orthorhombic MgCa2As2 (Cmc2_1, No. 36), substitutional oxygen on the arsenic site (O_As), 4a position with (x, y, z) = (0, 0.18, 0.75) by r²SCAN+rVV10 with HSE06 band edges => ZPL position for hole capture by a center of charge 0 1.45 eV, Franck–Condon relaxation energy on hole trapping by the 0 charge state 0.48 eV, average phonon energy ⟨ħω⟩ for hole trapping at a defect of charge 0 31 meV, classical barrier ΔE_b for non-radiative hole capture in the 0 charge state 0.48 eV, PL band maximum ħω_max for radiative capture of a VBM hole in charge state 0 0.97 eV, free-to-bound emission linewidth at room temperature (hole capture in charge state 0) 0.39 eV
trigonal Se, substitutional nitrogen atom (N_Se) by r²SCAN+rVV10 with HSE06 band edges => ZPL position for electron capture by a center of charge 0 0.97 eV, Franck–Condon shift for electron capture at charge 0 0.34 eV, mean phonon energy of the q → q − 1 electron-capture transition with q = 0 36 meV, classical electron capture barrier for charge state 0 0.29 eV, luminescence band maximum for radiative capture of an electron by the defect with charge 0 0.63 eV, PL FWHM (300 K, electron capture, initial charge 0) 0.34 eV